Computed values

Hf4VO8 (Pmmn), double counting: following, bands: pbesol, kelvin: 600 / PBEsol+DMFT at 600 K / magnetic-ion contribution to the states at the poorer edge of the DMFT gap (0 if there is no gap or a wide band sets it) 0.00 %
Mg3WO6 (R-3) / r2SCAN+U, of the electrons alone, at long wavelengths / Δn 0.028 / refractive index n 1.937
Ti2TaAu (P4/mmm) / r2SCAN meta-GGA / plasma frequency 5.16 eV / root-mean-square Fermi velocity 4.33 ×10⁵ m/s / bulk resistivity × electron mean free path 8.34 ×10⁻¹⁶ Ω m² / minimum plasma frequency 4.19 eV / ħω_p (max) 5.59 eV / best-axis ρλ 7.36 ×10⁻¹⁶ Ω m²
Pca21 HfO2(100) on Pnma Sr2Ge(100) / r2SCAN+rVV10 / work per unit area to separate the interface into two free surfaces 0.954 J m-2 / minimum interfacial distance 2.47 angstrom / interface dipole potential step ΔV 1.24 eV
Ba2NaO3 (Immm) / r2SCAN meta-GGA / ΔEf -2.07 eV/atom
CaYIr6B4 (Pmmm) / r2SCAN meta-GGA / plasma frequency 3.54 eV / root-mean-square Fermi velocity 5.08 ×10⁵ m/s / bulk resistivity × electron mean free path 22.8 ×10⁻¹⁶ Ω m² / minimum plasma frequency 3.20 eV / ħω_p (max) 3.90 eV / best-axis ρλ 20.6 ×10⁻¹⁶ Ω m²
melt-quenched amorphous ZrAlO (atomic ratio Zr:Al:O = 18.2:18.2:63.6), missing O atom (V_O), arithmetic mean over sites / HSE06 hybrid DFT (remark: this method failed its lab check; a learned potential made the glass) / Hubbard correlation energy U_eff of the center with charge +1 0.01 eV / Hubbard correlation energy U_eff of the center with charge 0 0.74 eV / Hubbard correlation energy U_eff of the center with charge -1 0.07 eV
NaLi2CrF6 (R-3) / HSE06 hybrid DFT / net magnetization 0.30 μ_B/atom
C10H6Cl2N2O2 (P21/c) / r2SCAN+rVV10 / magnitude of CQ(N) 3.84 MHz / N NQR frequency ν_NQR (highest line) 2.92 MHz / Vzz at the Cl nucleus 36.8 ×10²¹ V/m² / η of the EFG at Cl 0.05 / magnitude of CQ(Cl) 72.6 MHz / Cl NQR frequency ν_NQR (highest line) 36.3 MHz
Cs2La2TeSe3 (P3m1), (11-20) in-plane biaxial strain of +3% / evGW0@r2SCAN / calculated band gap Eg 2.80 eV
MnZr2TaO8 (C2/m) / r2SCAN+U / bulk/shear modulus ratio 2.10 / longitudinal speed of sound 7.26 km s⁻¹ / shear-wave speed cs 3.91 km s⁻¹ / average sound velocity 4.37 km s⁻¹ / Debye temperature TD 567 K / glass limit of κ_lat 1.6 W/m-K
B2 YCd(110) surface, terminated by YCd over YCd / r2SCAN meta-GGA / mean tensile surface stress (τ11 + τ22)/2 1.0 N/m
BaLa5Ga3 (Pnma) / r2SCAN meta-GGA / largest local moment 0.20 μ_B / magnetization 0.08 T / unsigned degree of spin polarisation at EF 66 % / energy by which FM order is favored over the best competing order 8 meV per magnetic atom
Sr3SiO5 (P4/ncc) / GW (G₀W₀@r2SCAN) / calculated smallest direct gap 6.54 eV / quasi-particle pole strength at the valence band top 0.78 / Z(CBM) 0.86 / calculated Eg (with SOC) 6.51 eV / calculated min. direct gap (incl. SOC) 6.54 eV
Ba3Se2Te (P-3m1) / PET-OMat-S+D3(BJ) (machine-learned potential) / incompressibility 36 GPa
ZrHfGa6 (P4/mmm) / r2SCAN meta-GGA (remark: doubtful) / near-Fermi-level density of states (DOS, window half-width ≈ 0.2 eV) 0.453 states/eV per atom